orthorhombic Bi2Se3 (Pnma) by GFN1-xTB (tight binding) (remark: doubtful: it relaxed to a cell whose proportions differ from the given one's by over 8%) → unit-cell volume 503.2 Å³, number of atoms in the cell 20
K2MgSiTe4 (I-4) by DFT-HSE06 → cell volume V 595.9 Å³, number of atoms in the cell 16
Rb₂O₂ (I4₁/amd) by DFT-r2SCAN → unit cell volume (16 atoms) 446.7 Å³
Mg2HfTiN4 (P2/m) by DFT-HSE06 → cell volume 83.70 Å³, number of atoms in the cell 8
HfSnO₄ (Pmmm) by PET-OMat-S (machine-learned potential) → unit-cell volume 152.1 Å³, number of atoms in the cell 12
IrFeBi₂O₈ (Cmmm) by DFT-r2SCAN → unit cell volume 305.1 Å³, number of formula units Z 2
Ca3GaN3 (P63/m) by DFT-r2SCAN → unit cell volume 224.0 Å³, number of atoms in the cell 14
SnC (Fm-3m) by DFT-PBEsol → unit cell volume (Z = 4) 106.8 Å³